Ba2SrW2O9 in R-3m, no. 166
functional: DFT-PBEsol
remark: doubtful: the cell and its end members may not have kept one structure
E_mix (ref. Ba3W2O9 and Sr3W2O9, both R-3m): -5.242 meV per atom